When La9In2Al in P4/mmm is calculated with r²SCAN, the energy above hull is 17 meV/atom, the cohesive energy is 3.98 eV/atom, the states at Fermi level is 1.30 per eV per atom, the unenhanced Sommerfeld coefficient is 36.7 mJ/(mol K²) and the density is 6.48 g/cm³.
When orthorhombic Ca<sub>3</sub>MgIn<sub>2</sub> in Cmmm, #65 is calculated with r²SCAN, the energy above hull is 14 meV/atom, the cohesive energy is 2.56 eV/atom, the states at Fermi level is 0.53 per eV per atom, the unenhanced Sommerfeld coefficient is 7.50 mJ/(mol K²) and the density is 3.57 g/cm³.
We ran r²SCAN on orthorhombic Sr<sub>5</sub>In in Cmmm, #65 and found that its energy above hull is 93 meV/atom, its cohesive energy is 2.03 eV/atom, its states at Fermi level is 0.49 per eV per atom, its unenhanced Sommerfeld coefficient is 6.96 mJ/(mol K²) and its density is 3.38 g/cm³.
We ran r²SCAN on monoclinic AgS<sub>2</sub> in P2/c, #13 and found that its energy above hull is 72 meV/atom, its cohesive energy is 2.93 eV/atom, its states at Fermi level is 0.15 per eV per atom, its unenhanced Sommerfeld coefficient is 1.05 mJ/(mol K²) and its density is 4.55 g/cm³.
When La11Mg9Ag4 in Cmmm is calculated with r²SCAN, the energy above hull is 12 meV/atom, the cohesive energy is 3.10 eV/atom, the states at Fermi level is 0.91 per eV per atom, the unenhanced Sommerfeld coefficient is 51.6 mJ/(mol K²) and the density is 5.07 g/cm³.
We ran r²SCAN on cubic IrZn<sub>7</sub> in Fm-3m, #225 and found that its energy above hull is 74 meV/atom, its cohesive energy is 2.29 eV/atom, its states at Fermi level is 0.37 per eV per atom, its unenhanced Sommerfeld coefficient is 7.04 mJ/(mol K²), its density is 9.80 g/cm³ and its formation energy with spin-orbit coupling is -0.112 eV/atom.
We ran r²SCAN on Ba5Ca4 in I4/mmm and found that its energy above hull is 27 meV/atom, its cohesive energy is 2.03 eV/atom, its states at Fermi level is 1.10 per eV per atom, its unenhanced Sommerfeld coefficient is 23.31 mJ/(mol K²) and its density is 2.80 g/cm³.
When tetragonal La<sub>2</sub>Rh<sub>4</sub>CuSn<sub>3</sub> in P-4m2, #115 is calculated with r²SCAN, the energy above hull is 46 meV/atom, the cohesive energy is 5.02 eV/atom, the states at Fermi level is 0.51 per eV per atom, the unenhanced Sommerfeld coefficient is 12.0 mJ/(mol K²), the density is 8.82 g/cm³ and the formation energy with spin-orbit coupling is -0.691 eV/atom.
We ran r²SCAN on tetragonal SrPd<sub>4</sub>P<sub>2</sub> in P4<sub>2</sub>/mnm, #136 and found that its energy above hull is 47 meV/atom, its cohesive energy is 4.33 eV/atom, its states at Fermi level is 0.51 per eV per atom, its unenhanced Sommerfeld coefficient is 8.33 mJ/(mol K²) and its density is 8.14 g/cm³.
We ran r2SCAN+rVV10 on cubic MgAuBi in F-43m, #216 and found that its energy above hull is 62 meV/atom, its cohesive energy is 3.05 eV/atom, its states at Fermi level is 0.19 per eV per atom, its unenhanced Sommerfeld coefficient is 1.35 mJ/(mol K²), its density is 9.87 g/cm³ and its formation energy with spin-orbit coupling is -0.323 eV/atom.
We ran r²SCAN on Fe4RuIr5 in P4/mmm and found that its energy above hull is 27 meV/atom, its cohesive energy is 6.20 eV/atom, its states at Fermi level is 0.60 per eV per atom, its unenhanced Sommerfeld coefficient is 14.2 mJ/(mol K²), its density is 15.96 g/cm³ and its formation energy with spin-orbit coupling is -0.143 eV/atom.
When hexagonal TiW<sub>2</sub>AlC<sub>2</sub> in P6<sub>3</sub>/mmc, #194 is calculated with r²SCAN, the energy above hull is 22 meV/atom, the cohesive energy is 7.01 eV/atom, the states at Fermi level is 0.45 per eV per atom, the unenhanced Sommerfeld coefficient is 6.42 mJ/(mol K²), the density is 10.7 g/cm³ and the formation energy with spin-orbit coupling is -0.418 eV/atom.
When monoclinic BaSrLa<sub>2</sub>Se<sub>4</sub> in P2/m, #10 is calculated with r2SCAN+rVV10, the energy above hull is 46 meV/atom, the cohesive energy is 5.22 eV/atom, the states at Fermi level is 0.44 per eV per atom, the unenhanced Sommerfeld coefficient is 8.24 mJ/(mol K²) and the density is 5.62 g/cm³.
When PdPtZn2 in P4/mmm is calculated with r²SCAN, the energy above hull is 7 meV/atom, the cohesive energy is 3.80 eV/atom, the states at Fermi level is 0.21 per eV per atom, the unenhanced Sommerfeld coefficient is 1.96 mJ/(mol K²), the density is 12.79 g/cm³ and the formation energy with spin-orbit coupling is -0.600 eV/atom.
When Li3SmSb2 in P-3m1 is calculated with r²SCAN (remark: 4f levels left out), the energy above hull is 0.0 meV/atom, the states at Fermi level is 0.016 per eV per atom, the unenhanced Sommerfeld coefficient is 0.24 mJ/(mol K²), the density is 5.24 g/cm³ and the formation energy with spin-orbit coupling is -0.990 eV/atom.
When trigonal SrYIrO<sub>6</sub> in P-31c, #163 is calculated with r²SCAN, the energy above hull is 116 meV/atom, the cohesive energy is 5.41 eV/atom, the states at Fermi level is 0.50 per eV per atom, the unenhanced Sommerfeld coefficient is 10.71 mJ/(mol K²), the density is 5.69 g/cm³ and the formation energy with spin-orbit coupling is -2.078 eV/atom.
We ran r2SCAN+rVV10 on orthorhombic Cr<sub>2</sub>Te<sub>2</sub>BrCl in Pmm2, #25 and found that its energy above hull is 36 meV/atom, its cohesive energy is 3.36 eV/atom, its states at Fermi level is 0.19 per eV per atom, its unenhanced Sommerfeld coefficient is 2.70 mJ/(mol K²), its density is 5.16 g/cm³ and its formation energy with spin-orbit coupling is -0.810 eV/atom.
We ran r²SCAN on monoclinic La<sub>3</sub>Pt<sub>4</sub>Ge<sub>2</sub> in C2/m, #12 and found that its energy above hull is 30 meV/atom, its cohesive energy is 5.86 eV/atom, its states at Fermi level is 0.57 per eV per atom, its unenhanced Sommerfeld coefficient is 12.15 mJ/(mol K²), its density is 10.82 g/cm³ and its formation energy with spin-orbit coupling is -1.140 eV/atom.
When monoclinic Hf<sub>4</sub>Ta<sub>2</sub>Ga<sub>3</sub>C<sub>3</sub> in C2/c, #15 is calculated with r²SCAN, the energy above hull is 0.0 meV/atom, the cohesive energy is 6.85 eV/atom, the states at Fermi level is 0.29 per eV per atom, the unenhanced Sommerfeld coefficient is 8.2 mJ/(mol K²), the density is 11.88 g/cm³ and the formation energy with spin-orbit coupling is -0.796 eV/atom.
We ran r²SCAN on monoclinic FrPu<sub>2</sub>F<sub>8</sub> in C2/m, #12 and found that its energy above hull is 0.0 meV/atom, its states at Fermi level is 0.76 per eV per atom, its unenhanced Sommerfeld coefficient is 19.8 mJ/(mol K²), its density is 7.79 g/cm³ and its formation energy with spin-orbit coupling is -3.887 eV/atom.
When tetragonal TiCoNi<sub>2</sub> in P4/mmm, #123 is calculated with r²SCAN, the energy above hull is 34 meV/atom, the cohesive energy is 5.02 eV/atom, the states at Fermi level is 0.43 per eV per atom, the unenhanced Sommerfeld coefficient is 4.04 mJ/(mol K²) and the density is 8.18 g/cm³.
When monoclinic Ba<sub>2</sub>In<sub>2</sub>Bi<sub>2</sub>Sb in C2/m, #12 is calculated with r2SCAN+rVV10, the energy above hull is 122 meV/atom, the cohesive energy is 3.16 eV/atom, the states at Fermi level is 0.29 per eV per atom, the unenhanced Sommerfeld coefficient is 4.83 mJ/(mol K²), the density is 7.05 g/cm³ and the formation energy with spin-orbit coupling is -0.650 eV/atom.
We ran r²SCAN on orthorhombic Y<sub>5</sub>Sn in Cmmm, #65 and found that its energy above hull is 114 meV/atom, its cohesive energy is 4.25 eV/atom, its states at Fermi level is 0.97 per eV per atom, its unenhanced Sommerfeld coefficient is 13.68 mJ/(mol K²), its density is 5.14 g/cm³ and its formation energy with spin-orbit coupling is -0.271 eV/atom.
When tetragonal Y<sub>2</sub>PdAu in P4/mmm, #123 is calculated with r²SCAN, the energy above hull is 48 meV/atom, the cohesive energy is 4.84 eV/atom, the states at Fermi level is 0.65 per eV per atom, the unenhanced Sommerfeld coefficient is 6.16 mJ/(mol K²), the density is 8.98 g/cm³ and the formation energy with spin-orbit coupling is -0.910 eV/atom.
We ran r²SCAN on Y2PdAu8 in Immm and found that its energy above hull is 87 meV/atom, its cohesive energy is 4.12 eV/atom, its states at Fermi level is 0.38 per eV per atom, its unenhanced Sommerfeld coefficient is 10.0 mJ/(mol K²), its density is 14.33 g/cm³ and its formation energy with spin-orbit coupling is -0.507 eV/atom.
When monoclinic Y<sub>6</sub>CSe<sub>2</sub>S<sub>3</sub> in C2/m, #12 is calculated with r²SCAN, the energy above hull is 28 meV/atom, the cohesive energy is 5.81 eV/atom, the states at Fermi level is 0.24 per eV per atom, the unenhanced Sommerfeld coefficient is 6.6 mJ/(mol K²) and the density is 5.13 g/cm³.
When orthorhombic Mo<sub>2</sub>CrIr<sub>5</sub> in Amm2, #38 is calculated with r²SCAN, the energy above hull is 47 meV/atom, the cohesive energy is 6.58 eV/atom, the states at Fermi level is 0.63 per eV per atom, the unenhanced Sommerfeld coefficient is 11.84 mJ/(mol K²), the density is 17.55 g/cm³ and the formation energy with spin-orbit coupling is -0.286 eV/atom.
When tetragonal CaTaNbIr<sub>2</sub> in I-4m2, #119 is calculated with r²SCAN, the energy above hull is 2 meV/atom, the cohesive energy is 6.72 eV/atom, the states at Fermi level is 0.55 per eV per atom, the unenhanced Sommerfeld coefficient is 6.45 mJ/(mol K²), the density is 11.27 g/cm³ and the formation energy with spin-orbit coupling is -0.583 eV/atom.
When monoclinic Au<sub>6</sub>ZnSb in C2/m, #12 is calculated with r²SCAN, the energy above hull is 79 meV/atom, the cohesive energy is 3.08 eV/atom, the states at Fermi level is 0.29 per eV per atom, the unenhanced Sommerfeld coefficient is 5.52 mJ/(mol K²), the density is 15.33 g/cm³ and the formation energy with spin-orbit coupling is -0.002 eV/atom.
When tetragonal GdU<sub>4</sub>N<sub>4</sub>S<sub>5</sub> in I4/mmm, #139 is calculated with r²SCAN, the energy above hull is 5 meV/atom, the cohesive energy is 6.13 eV/atom, the states at Fermi level is 0.58 per eV per atom, the unenhanced Sommerfeld coefficient is 19.3 mJ/(mol K²), the density is 8.76 g/cm³ and the formation energy with spin-orbit coupling is -1.896 eV/atom.
We ran r²SCAN on Ba5In4Ga in P4/mmm and found that its energy above hull is 66 meV/atom, its cohesive energy is 2.76 eV/atom, its states at Fermi level is 0.07 per eV per atom, its unenhanced Sommerfeld coefficient is 1.7 mJ/(mol K²) and its density is 5.25 g/cm³.
When tetragonal TaCuZn<sub>2</sub> in P4mm, #99 is calculated with r²SCAN, the energy above hull is 87 meV/atom, the cohesive energy is 3.74 eV/atom, the states at Fermi level is 0.39 per eV per atom, the unenhanced Sommerfeld coefficient is 3.68 mJ/(mol K²), the density is 10.97 g/cm³ and the formation energy with spin-orbit coupling is -0.043 eV/atom.